r²SCAN run on tetragonal Ir3Zn5 (#139) finished: distance to the convex hull = 65 meV per atom, cohesive energy = 3.81 eV/atom, total DOS at the Fermi energy = 0.25 per eV per atom, bare Sommerfeld coefficient = 4.72 mJ/(mol K²), theoretical density = 13.83 g/cc, SOC-corrected formation energy = -0.200 eV/atom